Mo (100) [Im-3m]/WB (001) [I41/amd]
functional: r²SCAN+rVV10
W_sep: 5.60 J/m^2
d_min (film–substrate): 2.36 Å
interfacial contact potential: -0.750 eV

Cu4 Dy2 Mg2 S9 Sr2 (C2/m)
functional: r²SCAN
volume: 20 Å³/atom

Au6 La1 Sr2 (P6/mmm)
functional: r²SCAN
imaginary part of the interband dielectric function at 0.5 eV: 47
imaginary part of the interband dielectric function at 0.75 eV: 22
imaginary part of the interband dielectric function at 1 eV: 13
imaginary part of the interband dielectric function at 1.25 eV: 13
imaginary part of the interband dielectric function at 1.5 eV: 13
imaginary part of the interband dielectric function at 2 eV: 11

Al6 As4 O15 (P-1)
functional: r²SCAN
volumetric mass density: 3.61 g cm⁻³
formation energy with respect to competing phases: 31 meV/atom
cohesive energy per atom: 5.49 eV atom⁻¹

Au1 Ba1 P1 Rh1 (P4/nmm)
functional: r²SCAN
Ba-site Vzz: -14.7 ×10²¹ V/m²
barium electric field gradient (EFG) asymmetry parameter: 0.00
Ba quadrupolar coupling constant CQ (absolute value): 84.1 MHz
highest NQR transition frequency for Ba: 42.0 MHz
rhodium electric field gradient (EFG) asymmetry parameter: 0.00

orthorhombic perovskite BaTiO3, +3.38% [100]/[001] shear strain
functional: r²SCAN
ε(0): 38
expt.: unstrained BaTiO3 (orthorhombic, Amm2): static permittivity = 800 (213 to 268 K, approximate, below 1e8 Hz)

sinoite (Si2N2O), C-for-N substitution adjacent to an interstitial H atom
functional: HSE
remark: C_N–H_i(-2) is lower with its parts further apart; shallow levels aren't counted
most negative thermodynamically stable charge state: -2 e

Cu1 Ir4 Ni3 (Fmm2)
functional: GGA-PBEsol
volume: 13 Å³/atom

palmierite-type Ba3V2O8, vacancy on the O sublattice, Wyckoff 6c, x = 0, y = 0, z = 0.33, in the chemical potential limit that most favors the defect
functional: r²SCAN with HSE06 band edges
remark: further charges may be stable
charge-state +2 formation energy (EF at the VB maximum): -6.25 eV
charge-state +1 formation energy (EF at the VB maximum): -2.95 eV
charge-state 0 formation energy (EF at the VB maximum): 0.80 eV

P2 S8 Zn3 (P-4n2), Al-for-Zn substitution, Wyckoff site 4h, x = 0, y = 0.5, z = 0.02
functional: r²SCAN with HSE06 band edges
zero-phonon energy for hole capture at a centre of charge -1: 2.24 eV
Franck–Condon shift for hole capture at charge -1: 1.18 eV
mean phonon energy Eph for capture of a hole by the -1 charge state: 22 meV
classical barrier for nonradiative hole capture in charge state -1: 0.24 eV
PL band maximum ħω_max for radiative capture of a VBM hole in charge state -1: 1.06 eV
FWHM at 300 K of the luminescence from hole capture by a centre of charge -1: 0.60 eV

K3TlBr4 (I4/mmm)
functional: r²SCAN+rVV10
average Bader volume of K: 22.0 Å3
average Bader volume of Tl: 33.0 Å3
average Bader volume of Br: 45.7 Å3

Cl2 Cs1 I1 (R-3m)
functional: r²SCAN+rVV10 and r²SCAN
position of the strongest infrared absorption band: 216 cm⁻¹
maximum IR mode intensity: 486 km/mol
sum of IR intensities: 584 km/mol
highest LO frequency of the IR-active modes: 294 cm⁻¹